Calculated properties

1. Sc6O5 in C2/m: isotropic Eliashberg theory in r²SCAN superconducting temperature by isotropic Eliashberg theory in r2SCAN 9.1 K